| Crystal | Symmetry | Method | (ρλ)_max (worst transport axis) [×10⁻¹⁶ Ω m²] |
|---|---|---|---|
| Cu$_6$AuZn intermetallic | P$\bar{6}$m2, hexagonal | DFT (r2SCAN) | 9.08 |